Computed values

[r2SCAN meta-GGA] Sc4AlC2Bi in P-6m2, hexagonal: reflectance dip wavelength = 410 nm, reflectance at the dip minimum = 36 %
[r²SCAN+rVV10] Y6Te3SeS2 in C2/m: reflectance dip wavelength = 400 nm, reflectance at the dip minimum = 20 %